Calculated properties

## ordered Hf₀.₂₅Zr₀.₇₅O₂ [P1], self-localized electron
r2SCAN results
polaron binding energy: 0.32 eV
energy level below the conduction band minimum: 1.06 eV
distortion energy E_dist: 0.74 eV